Crystal	Symmetry	Theory	Result
monoclinic PtNiCu6	C2/m	EAM (force field)	cell volume V (Z = 2) 185.9 Å³
orthorhombic HoYAg2Te4	Cmm2	r2SCAN+rVV10	cell volume V 464.6 Å³; number of atoms in the cell 16; volume per atom 29.04 Å³
monoclinic AuNCO	P21/m	HSE06+D3	cell volume V 134.0 Å³; number of formula units Z 2; volume per atom 16.75 Å³
monoclinic Si3O5(OH)2	C2	r2SCAN+rVV10	cell volume V 550.6 Å³; number of atoms in the cell 48
orthorhombic Zn2CdSe3	Cmc21	PET-OMat-S (machine-learned potential)	cell volume V 613.2 Å³; number of formula units Z 4
L12 CuNi3	-	CHGNet 0.3.0 (machine-learned potential)	cell volume V (4 atoms) 43.99 Å³
hexagonal AuZn5	P-62m	WC	cell volume V (Z = 1) 82.38 Å³
tetragonal Sc2MgFe	I4/mmm	r2SCAN	cell volume V 158.8 Å³; number of formula units Z 2
tetragonal NbTiC2	P4/mmm	HSE06	cell volume V (Z = 1) 42.14 Å³
cubic Mn2Co21B6	Fm-3m	PBE	cell volume V (Z = 4) 1129 Å³
tetragonal Au2AgZn	P4/mmm	r2SCAN	cell volume V 65.99 Å³; number of formula units Z 1
rhombohedral BaPd2Sb	R-3m	r2SCAN	cell volume V (hexagonal axes, 12 atoms) 309.5 Å³
cubic perovskite SrNbO3	Pm-3m	r2SCAN	cell volume V 65.85 Å³; number of formula units Z 1
cubic BZO	-	r2SCAN+rVV10	cell volume V (Z = 1) 73.75 Å³
orthorhombic HfZrTi2O8	Pmm2	PBEsol	cell volume V 152.1 Å³; number of formula units Z 1
trigonal Zn5HgSe3Te3	P3m1	PET-MAD-S 1.6 (machine-learned potential)	cell volume V (Z = 1) 321.0 Å³